At the MACE-MPA-0 (machine-learned potential) level, OSiTi$_4$ in No. 10 shows a cell volume of 84.86 Å³, a number of atoms in the cell of 6 and a volume per atom of 14.14 Å³.
According to PET-OMat-S (machine-learned potential), Co$_2$GeSi in No. 4 has a unit cell volume of 93.36 Å³ and a number of formula units Z of 2.
At the PET-OMat-S (machine-learned potential) level, the Co-Cu-Ag compound Co$_2$CuAg in No. 25 shows a unit-cell volume of 51.82 Å³, a number of atoms in the cell of 4 and a volume per atom of 12.96 Å³.
According to MACE-MPA-0 (machine-learned potential), the Y-Zr-Co compound YZrCo$_2$ in No. 123 has a cell volume V (Z = 1) of 70.29 Å³ and a volume per atom of 17.57 Å³.
According to HSE06+D3, the tin oxide Sn$_2$O$_3$ in No. 148 has a unit cell volume (hexagonal axes) of 489.0 Å³ and a number of atoms in the cell of 30.
At the DFT-r2SCAN level, CsSrH3 in Pm-3m shows a volume of the unit cell of 115.1 Å³, a number of formula units Z of 1 and a volume per atom of 23.02 Å³.
At the r2SCAN+D3(BJ) level, the zirconium titanium vanadium telluride Zr$_2$TiVTe$_8$ in No. 12 shows a cell volume V (Z = 2) of 681.4 Å³.
According to DFT-r2SCAN, the Zr-Pd-Ga compound Zr$_2$Pd$_9$Ga in No. 123 has a cell volume V of 186.7 Å³ and a number of formula units Z of 1.
At the PET-OMat-S (machine-learned potential) level, ordered Zr$_{0.5}$Hf$_{0.5}$Cu in No. 51 shows a cell volume V (8 atoms) of 138.1 Å³.
At the DFT-PBEsol level, cubic NZr shows a unit cell volume (8 atoms) of 94.29 Å³.
According to DFT-PBE, Cr3Te2Se2 in C2/m has a unit cell volume (Z = 2) of 298.1 Å³.
At the DFT-r2SCAN level, the strontium lead tin oxide Sr$_2$PbSnO$_6$ in No. 123 shows a unit cell volume of 144.0 Å³ and a number of atoms in the cell of 10.